According to r²SCAN+rVV10, Hf0.58Y0.33Si0.09O1.289N0.364 glass (remark: a learned potential made the glass) has an isochoric specific heat capacity from harmonic phonons at 100 K of 0.133 J/g·K, an isochoric specific heat capacity from harmonic phonons at 150 K of 0.197 J/g·K, an isochoric specific heat capacity from harmonic phonons at 200 K of 0.246 J/g·K, an isochoric specific heat capacity from harmonic phonons at 250 K of 0.283 J/g·K, an isochoric specific heat capacity from harmonic phonons at 300 K of 0.310 J/g·K and an isochoric specific heat capacity from harmonic phonons at 400 K of 0.345 J/g·K.